Calculated properties

With r2SCAN, we obtain for YAl2Si2 (P-3m1) a ρ_calc of 3.31 g/cm3, an E_hull (compound itself excluded from the hull) of -14 meV per atom and an electronic density of states at the Fermi level N(E_F) of 0.31 per eV per atom.

Measurements on PNCl2 (cyclic tetramer) find a density of 2.18 g/cm³. Calculations on PNCl2 (Ama2) with rev-vdW-DF2 yield a ρ_calc of 2.16 g/cm3 and an E_hull (compound itself excluded from the hull) of 23 meV per atom.

Calculations on V4Os2BeGe (Pm) with r2SCAN yield a ρ_calc of 10.82 g/cm3, a cohesive energy E_c of 5.67 eV per atom and an electronic density of states at the Fermi level N(E_F) of 0.53 per eV per atom.

With r2SCAN, we obtain for ZnMg3O4 (Cmmm, No. 65) a ρ_calc of 4.47 g/cm3, an E_hull (compound itself excluded from the hull) of 24 meV per atom and a cohesive energy E_c of 4.86 eV per atom.

Calculations on Li5Co2F12 (P312) with r2SCAN+U yield a ρ_calc of 3.50 g/cm3 and an E_hull (compound itself excluded from the hull) of 23 meV per atom.

With r2SCAN, we obtain for Re2Tm5O12 (C2/m, No. 12) a ρ_calc of 9.83 g/cm3 and an E_hull (compound itself excluded from the hull) of -25 meV per atom.

With r2SCAN, we obtain for Ga2Os2SrB (P4/mmm, No. 123) a ρ_calc of 10.22 g/cm3, an E_hull (compound itself excluded from the hull) of 4 meV per atom, a cohesive energy E_c of 5.37 eV per atom and an electronic density of states at the Fermi level N(E_F) of 0.49 per eV per atom.

Calculations on Chevrel phase Mo6InS8 with r2SCAN yield a ρ_calc of 5.65 g/cm3, an E_hull (compound itself excluded from the hull) of 8 meV per atom, a cohesive energy E_c of 4.76 eV per atom and an electronic density of states at the Fermi level N(E_F) of 0.48 per eV per atom.

With r2SCAN+U, we obtain for Ni2ScRuO6 (R3) a ρ_calc of 5.67 g/cm3 and an E_hull (compound itself excluded from the hull) of 2 meV per atom.

With r2SCAN+rVV10, we obtain for Ni5Zr3Te6 (Cm) a ρ_calc of 7.19 g/cm3, a cohesive energy E_c of 4.74 eV per atom and an electronic density of states at the Fermi level N(E_F) of 0.235 per eV per atom.

Calculations on HgCd2I6 (Cc) with PBE yield a ρ_calc of 3.24 g/cm3, an E_hull (compound itself excluded from the hull) of 9 meV per atom and a cohesive energy E_c of 1.57 eV per atom.

Calculations on hR24-tungsten triboride (R-3m, No. 166) with r2SCAN yield a ρ_calc of 9.82 g/cm3, a cohesive energy E_c of 6.95 eV per atom and an electronic density of states at the Fermi level N(E_F) of 0.09 per eV per atom.

With r2SCAN, we obtain for Ca3BiH4 (P4/mmm) a ρ_calc of 4.02 g/cm3, a cohesive energy E_c of 2.99 eV per atom and an electronic density of states at the Fermi level N(E_F) of 0.08 per eV per atom.

In experiments on AgCuSe (eucairite), the density is 7.7 g/cm³. With r2SCAN, we obtain for copper silver selenide (Cmcm, No. 63) a ρ_calc of 6.92 g/cm3, an E_hull (compound itself excluded from the hull) of 42 meV per atom and a cohesive energy E_c of 3.21 eV per atom.

With r2SCAN, we obtain for AlIn2N2P (I-4m2) a ρ_calc of 5.378 g/cm3, an average nearest-neighbour interatomic distance of 2.133 Å, a cell length a of 3.627 Å, a cell length c of 14.81 Å and an average In-site bond length (4 nearest neighbors) of 2.331 Å.

Calculations on AlFr3Cl6 (Pbcm, No. 57) with r2SCAN+rVV10 yield a ρ_calc of 4.63 g/cm3 and an E_hull (compound itself excluded from the hull) of 14 meV per atom.

With r2SCAN+U, we obtain for Sr9FeO10 (P21/m) a ρ_calc of 4.91 g/cm3 and an E_hull (compound itself excluded from the hull) of 45 meV per atom.

Calculations on RhNiCo4 (P-6, No. 174) with r2SCAN yield a ρ_calc of 9.76 g/cm3, an E_hull (compound itself excluded from the hull) of 13 meV per atom, a cohesive energy E_c of 4.84 eV per atom and an electronic density of states at the Fermi level N(E_F) of 0.77 per eV per atom.

Calculations on FeTeI (Pmn21, No. 31) with r2SCAN+rVV10 yield a ρ_calc of 5.13 g/cm3, an E_hull (compound itself excluded from the hull) of 129 meV per atom and a cohesive energy E_c of 3.06 eV per atom.

Calculations on Fe3Ag2Cl13 (P1, No. 1) with r2SCAN+rVV10 yield a ρ_calc of 2.95 g/cm3, an E_hull (compound itself excluded from the hull) of 40 meV per atom and a cohesive energy E_c of 3.04 eV per atom.

Calculations on Sr3OI4 (P-1, No. 2) with r2SCAN+rVV10 yield a ρ_calc of 4.50 g/cm3, an E_hull (compound itself excluded from the hull) of 69 meV per atom and a cohesive energy E_c of 4.01 eV per atom.

Calculations on Ti2NaKO4 (R-3m, No. 166) with r2SCAN yield a ρ_calc of 3.98 g/cm3, an E_hull (compound itself excluded from the hull) of 68 meV per atom, a cohesive energy E_c of 5.47 eV per atom and an electronic density of states at the Fermi level N(E_F) of 0.25 per eV per atom.

With r2SCAN, we obtain for Pt4SiH2 (I4/mmm, No. 139) a ρ_calc of 15.37 g/cm3, a cohesive energy E_c of 4.83 eV per atom and an electronic density of states at the Fermi level N(E_F) of 0.252 per eV per atom.

With r2SCANh, we obtain for PrCuSe2 (P21/c) a ρ_calc of 6.57 g/cm3 and an E_hull (compound itself excluded from the hull) of -25 meV per atom.